Formula, Space group, Method, Result
Pt₄Ta₃, "I4/mmm, #139", DFT (r2SCAN), Ta 5d PDOS per atom integrated over occupied states 3.9; centroid of the occupied Ta 5d PDOS (EF = 0) -3.20 eV; Pt 5d PDOS per atom integrated over occupied states 8.9; centroid of the occupied Pt 5d PDOS (EF = 0) -3.98 eV
BiSbTi₄, "I4mm, #107", DFT (r2SCAN), Ti 3d PDOS per atom integrated over occupied states 3.0; centroid of the occupied Ti 3d PDOS (EF = 0) -1.53 eV; Bi 6s PDOS per atom integrated over occupied states 1.6; centroid of the occupied Bi 6s PDOS (EF = 0) -12.02 eV; Bi 6p PDOS per atom integrated over occupied states 3.9; centroid of the occupied Bi 6p PDOS (EF = 0) -3.68 eV
CaNi₂P₂, "P4/nmm, #129", DFT (r2SCAN), Ni 3d PDOS per atom integrated over occupied states 8.9; centroid of the occupied Ni 3d PDOS (EF = 0) -2.42 eV; P 3p PDOS per atom integrated over occupied states 4.0; centroid of the occupied P 3p PDOS (EF = 0) -4.37 eV
IrZn4, C2/c, DFT (r2SCAN), Ir 5d PDOS per atom integrated over occupied states 8.6; centroid of the occupied Ir 5d PDOS (EF = 0) -2.80 eV; Zn 3d PDOS per atom integrated over occupied states 10; centroid of the occupied Zn 3d PDOS (EF = 0) -7.69 eV
Cu₂MnTe₄Zn, "I-42m, #121", r²SCAN+rVV10, Cu 3d PDOS per atom integrated over occupied states 9.7; centroid of the occupied Cu 3d PDOS (EF = 0) -2.40 eV; Zn 3d PDOS per atom integrated over occupied states 10; centroid of the occupied Zn 3d PDOS (EF = 0) -6.88 eV; Mn 3d PDOS per atom integrated over occupied states 5.4; centroid of the occupied Mn 3d PDOS (EF = 0) -2.99 eV
Co₈LaSi₅, "I4/mcm, #140", DFT (r2SCAN), La 5d PDOS per atom integrated over occupied states 2.5; centroid of the occupied La 5d PDOS (EF = 0) -3.17 eV; La 4f PDOS per atom integrated over occupied states 0.2; centroid of the occupied La 4f PDOS (EF = 0) -2.03 eV; Co 3d PDOS per atom integrated over occupied states 7.9; centroid of the occupied Co 3d PDOS (EF = 0) -2.41 eV
AmTiSi3O9, P-6c2, r²SCAN+U, Am 6d PDOS per atom integrated over occupied states 0.7; centroid of the occupied Am 6d PDOS (EF = 0) -6.19 eV; Am 5f PDOS per atom integrated over occupied states 6.8; centroid of the occupied Am 5f PDOS (EF = 0) -0.29 eV; Ti 3d PDOS per atom integrated over occupied states 1.9; centroid of the occupied Ti 3d PDOS (EF = 0) -6.46 eV
cobaltoblödite (Na₂Co(SO₄)₂·4H₂O), -, r²SCAN+U, O 2p PDOS per atom integrated over occupied states 5.0; occupied O 2p band center relative to the valence band maximum -3.61 eV
CoNi₂Zr, "P4/mmm, #123", DFT (r2SCAN), Zr 4d PDOS per atom integrated over occupied states 3.3; centroid of the occupied Zr 4d PDOS (EF = 0) -3.11 eV; Co 3d PDOS per atom integrated over occupied states 7.9; centroid of the occupied Co 3d PDOS (EF = 0) -1.85 eV; Ni 3d PDOS per atom integrated over occupied states 8.8; centroid of the occupied Ni 3d PDOS (EF = 0) -2.21 eV
Br₆InKZr, "P-31c, #163", r²SCAN+rVV10, K 3p PDOS per atom integrated over occupied states 6.0; occupied K 3p band center relative to the valence band maximum -12.97 eV; In 5s PDOS per atom integrated over occupied states 1.9; occupied In 5s band center relative to the valence band maximum -2.03 eV; In 5p PDOS per atom integrated over occupied states 0.8; Zr 4d PDOS per atom integrated over occupied states 2.5
CuTiZn, "P4/nmm, #129", DFT (r2SCAN), Ti 3d PDOS per atom integrated over occupied states 3.0; centroid of the occupied Ti 3d PDOS (EF = 0) -1.47 eV; Cu 3d PDOS per atom integrated over occupied states 9.7; centroid of the occupied Cu 3d PDOS (EF = 0) -3.49 eV; Zn 3d PDOS per atom integrated over occupied states 10; centroid of the occupied Zn 3d PDOS (EF = 0) -7.69 eV
Sr3Pu2HfAs6, C2/m, r²SCAN+rVV10, Pu 6d PDOS per atom integrated over occupied states 2.5; Pu 5f PDOS per atom integrated over occupied states 5.1; occupied Pu 5f band center relative to the valence band maximum -1.43 eV; Hf 5d PDOS per atom integrated over occupied states 2.7; As 4s PDOS per atom integrated over occupied states 1.6; occupied As 4s band center relative to the valence band maximum -9.80 eV
BaBi₁₂Ir₄, "Im-3, #204", r²SCAN+rVV10, Bi 6p PDOS per atom integrated over occupied states 3.2; centroid of the occupied Bi 6p PDOS (EF = 0) -3.44 eV
Sr2Pd6GaGe, C2/m, DFT (r2SCAN), Ge 4s PDOS per atom integrated over occupied states 1.4; centroid of the occupied Ge 4s PDOS (EF = 0) -9.32 eV; Ge 4p PDOS per atom integrated over occupied states 2.9; centroid of the occupied Ge 4p PDOS (EF = 0) -3.38 eV
In₄IrRh₃, "P4/mmm, #123", DFT (r2SCAN), In 5p PDOS per atom integrated over occupied states 2.0; centroid of the occupied In 5p PDOS (EF = 0) -4.30 eV
Al₅InY₆, "Immm, #71", DFT (r2SCAN), Al 3p PDOS per atom integrated over occupied states 2.2; centroid of the occupied Al 3p PDOS (EF = 0) -2.26 eV
BaFe(BO3)2, P-1, r²SCAN+U, O 2p PDOS per atom integrated over occupied states 5.0; occupied O 2p band center relative to the valence band maximum -2.86 eV
PrPtSn, "Pnma, #62", DFT (r2SCAN), Pr 5d PDOS per atom integrated over occupied states 2.2; centroid of the occupied Pr 5d PDOS (EF = 0) -2.43 eV; Pt 5d PDOS per atom integrated over occupied states 9.0; centroid of the occupied Pt 5d PDOS (EF = 0) -3.33 eV; Sn 5s PDOS per atom integrated over occupied states 1.4; centroid of the occupied Sn 5s PDOS (EF = 0) -7.74 eV
arsenopyrite-type AsRuS, -, DFT (r2SCAN), S 3p PDOS per atom integrated over occupied states 4.2; occupied S 3p band center relative to the valence band maximum -4.64 eV
Ca₃IrSn₃, "C2/m, #12", DFT (r2SCAN), Ir 5d PDOS per atom integrated over occupied states 8.4; centroid of the occupied Ir 5d PDOS (EF = 0) -2.24 eV; Sn 5s PDOS per atom integrated over occupied states 1.6; centroid of the occupied Sn 5s PDOS (EF = 0) -7.41 eV; Sn 5p PDOS per atom integrated over occupied states 3.4; centroid of the occupied Sn 5p PDOS (EF = 0) -2.28 eV
La3Ni2P2N3, I4/mmm, DFT (r2SCAN), P 3p PDOS per atom integrated over occupied states 3.2; centroid of the occupied P 3p PDOS (EF = 0) -5.27 eV; N 2p PDOS per atom integrated over occupied states 4.0; centroid of the occupied N 2p PDOS (EF = 0) -3.37 eV
Cm₂Rh₃Cu, "R-3m, #166", DFT (r2SCAN), Cu 3d PDOS per atom integrated over occupied states 9.6; centroid of the occupied Cu 3d PDOS (EF = 0) -3.04 eV
Ag₆BaPd₆, "Immm, #71", DFT (r2SCAN), Ba 5p PDOS per atom integrated over occupied states 6.0; centroid of the occupied Ba 5p PDOS (EF = 0) -13.21 eV; Pd 4d PDOS per atom integrated over occupied states 9.5; centroid of the occupied Pd 4d PDOS (EF = 0) -2.28 eV; Ag 4d PDOS per atom integrated over occupied states 9.9; centroid of the occupied Ag 4d PDOS (EF = 0) -4.45 eV
CCl₁₃Cs₄Sc₆, "I4₁/amd, #141", r²SCAN+rVV10, Cs 5p PDOS per atom integrated over occupied states 6.0; centroid of the occupied Cs 5p PDOS (EF = 0) -10.88 eV; Sc 3d PDOS per atom integrated over occupied states 1.8; centroid of the occupied Sc 3d PDOS (EF = 0) -2.98 eV; C 2p PDOS per atom integrated over occupied states 3.4; centroid of the occupied C 2p PDOS (EF = 0) -3.23 eV
La4RhPSe2, P2/m, r²SCAN+rVV10, La 5d PDOS per atom integrated over occupied states 2.0; centroid of the occupied La 5d PDOS (EF = 0) -2.85 eV; La 4f PDOS per atom integrated over occupied states 0.2; centroid of the occupied La 4f PDOS (EF = 0) -2.36 eV; Rh 4d PDOS per atom integrated over occupied states 8.4; centroid of the occupied Rh 4d PDOS (EF = 0) -2.57 eV
Ir₃MnSi₄Y₂, "P-4m2, #115", DFT (r2SCAN), Si 3p PDOS per atom integrated over occupied states 2.9; centroid of the occupied Si 3p PDOS (EF = 0) -4.00 eV
Ba₂CoMoO₆, "Fm-3m, #225", r²SCAN+U, Ba 5p PDOS per atom integrated over occupied states 5.9; occupied Ba 5p band center relative to the valence band maximum -10.74 eV; Co 3d PDOS per atom integrated over occupied states 7.2; occupied Co 3d band center relative to the valence band maximum -2.64 eV; Mo 4d PDOS per atom integrated over occupied states 3.4; occupied Mo 4d band center relative to the valence band maximum -4.44 eV
MgZnZr, "I4mm, #107", DFT (r2SCAN), Zr 4d PDOS per atom integrated over occupied states 3.6; centroid of the occupied Zr 4d PDOS (EF = 0) -1.42 eV; Zn 3d PDOS per atom integrated over occupied states 10; centroid of the occupied Zn 3d PDOS (EF = 0) -7.35 eV
InTi2(PO4)3, R-3c, r²SCAN+U, In 5s PDOS per atom integrated over occupied states 1.9; occupied In 5s band center relative to the valence band maximum -0.91 eV; In 5p PDOS per atom integrated over occupied states 0.4; occupied In 5p band center relative to the valence band maximum -4.10 eV; Ti 3d PDOS per atom integrated over occupied states 1.9; occupied Ti 3d band center relative to the valence band maximum -5.00 eV
ordered Sn₀.₅Ge₀.₅Se, "P2₁/m, #11", r²SCAN+rVV10, Sn 5s PDOS per atom integrated over occupied states 1.8; occupied Sn 5s band center relative to the valence band maximum -5.98 eV; Sn 5p PDOS per atom integrated over occupied states 1.9; Ge 4s PDOS per atom integrated over occupied states 1.8; occupied Ge 4s band center relative to the valence band maximum -7.00 eV; Ge 4p PDOS per atom integrated over occupied states 2.0
BaN₃ReSr, "P6₃/mmc, #194", DFT (r2SCAN), Ba 5p PDOS per atom integrated over occupied states 6.0; occupied Ba 5p band center relative to the valence band maximum -12.30 eV; Re 5d PDOS per atom integrated over occupied states 4.7; occupied Re 5d band center relative to the valence band maximum -2.82 eV; N 2p PDOS per atom integrated over occupied states 4.3; occupied N 2p band center relative to the valence band maximum -2.00 eV
Hf₂LaRh₂, "I4/mmm, #139", DFT (r2SCAN), Rh 4d PDOS per atom integrated over occupied states 8.3; centroid of the occupied Rh 4d PDOS (EF = 0) -3.00 eV